pyrite-type GeN2 (space group Pa-3), -2% uniaxial strain along [111] by G0W0+BSE → reflectance at 589 nm 19.12 %, refractive index at 589 nm 2.554
tetragonal BaMn₂C₂ (space group I4/mmm) by r2SCAN → field gradient Vzz (Ba) -16.2 ×10²¹ V/m², field gradient's asymmetry (Ba) 0.00, quadrupole coupling size (Ba) 92.6 MHz, highest NQR line (Ba) 46.3 MHz, field gradient Vzz (Mn) 8.84 ×10²¹ V/m², field gradient's asymmetry (Mn) 0.00
trigonal SrGeWO₆ (space group P312) by r2SCAN → electron effective mass 0.88 m_e
monoclinic Tl₂BiSbTe₄ (space group P2/m) by r2SCAN+rVV10 → lattice thermal conductivity in its best direction at 300 K by the Boltzmann equation in r2SCAN 1.16 W/(m K)
tetragonal Pd₂Ni₂GeSi (space group P4mm) by PET-OMat-S (machine-learned potential) → bulk modulus 170 GPa
orthorhombic IrAl₇ (space group Pmmm) by PBEsol → elastic Debye temperature 465.9 K
tetragonal Pd₂CuZn₅ (space group I4/mmm) by MACE-MPA-0 (machine-learned potential) → volume 14 Å³/atom
Ag2BeGeS4 (space group I-4), Sr on Ag's site, site 2c at 0 0.5 0.25 by r2SCAN with HSE06 band edges (remark: further charges may be stable) → transition level above valence band (+1/-1) 2.15 eV, transition level below conduction band (+1/-1) 0.51 eV
orthorhombic Ba₃NbP₃O (space group Pnma), 300 K by r2SCAN+rVV10 → frequency below which heat is carried (50%) 32 cm-1, frequency below which heat is carried (90%) 76 cm-1
orthorhombic BaZnAs₂ (space group Cmcm) by r2SCAN+rVV10 → permittivity at 633 nm (ε1) 7.4, permittivity at 633 nm (ε2) 5.3
hexagonal NiTa₃S₆ (space group P6₃22) by r2SCAN with spin–orbit coupling → magnetic anisotropy constant -0.13 MJ/m³, magnetic anisotropy energy -0.14 meV per magnetic atom
cubic YMgPdCu (space group F4̄3m) by r2SCAN → shear modulus 19.4 GPa, Young's modulus 53.9 GPa, Poisson ratio 0.39, density 6.31 g/cm³, hydrostatic bulk modulus 84.8 GPa, universal anisotropy index 0.18
cubic Tl₄Pa₃NbO₁₂ (space group Im3̄m) by r2SCAN → electrons per atom (filled shells, Pa 5f) 1.5, band centre from the valence band top (filled shells, Pa 5f) -2.52 eV, electrons per atom (filled shells, Nb 4d) 2.5, band centre from the valence band top (filled shells, Nb 4d) -3.77 eV, electrons per atom (filled shells, O 2p) 4.7, band centre from the valence band top (filled shells, O 2p) -2.59 eV
B2 NiMn (space group Pm-3m), +4.5% uniaxial strain along [111], other dimensions held by PBEsol → lowest optical phonon at the zone centre (negative if imaginary) 214.8 cm⁻¹
Ti4MnC5 (space group I4/m), double counting: fixed, bands: r2scan, kelvin: 600 by r2SCAN+DMFT at 600 K with a fixed double counting → magnetic ions' share of the states at the poorer edge of the gap by DMFT, taken as 0 if there is no gap or a wide band sets it 0.00 %
IrGeP (space group Pmn21), at 300 K by r2SCAN → lattice thermal conductivity (a) 27 W/(m K), lattice thermal conductivity (b) 25 W/(m K), lattice thermal conductivity (c) 29 W/(m K)
monoclinic Mn₃O₂F₄ (space group C2) by r2SCAN+U → formation energy -2.5 eV/atom
trigonal Hg₂ZnS₃ (space group P3m1) by r2SCAN → gap slope with pressure 25.8 meV/GPa, theoretical gap slope with log volume -1.61 eV, theoretical least direct gap slope with log volume -1.61 eV, hydrostatic bulk modulus 62.4 GPa
monoclinic Pb(N₃)Cl (space group P2₁/m) by r2SCAN with spin–orbit coupling → valence spin splitting 0.00 meV, valence spin splitting coefficient α 0.00 eV Å, conduction spin splitting 0.00 meV, conduction spin splitting coefficient α 0.00 eV Å
Ba2SnPbO6 (space group C2/m), +1% uniaxial strain along [100] by PBEsol+D3(BJ) → volume 15 Å³/atom
MoSi2-type Au₂Al by mBEEF → theoretical band gap 0.0 eV [measured: Au2Al (phase not stated): band gap 0 eV (metallic, no gap)]
Na2MnI2Cl2 (space group C2/m) by r2SCAN+U+rVV10 → electrons per atom (filled shells, Mn 3d) 5.2, band centre from the valence band top (filled shells, Mn 3d) -3.37 eV, electrons per atom (filled shells, I 5p) 5.6, band centre from the valence band top (filled shells, I 5p) -1.28 eV, electrons per atom (filled shells, Cl 3p) 5.7, band centre from the valence band top (filled shells, Cl 3p) -2.41 eV
Pb2TiO(SeO3)2ClF (space group P21), (111) surface by r2SCAN+rVV10 → surface energy 0.6 J/m2
tetragonal BaRuZn₂Ge (space group P4/mmm), 99Ru Mössbauer resonance by r2SCAN → isomer shift against Ru metal (Ru) -0.24 mm/s, quadrupole coupling (Ru) 0.09 mm/s, field gradient Vzz (Ru) 1.16 ×10²¹ V/m², field gradient's asymmetry (Ru) 0.00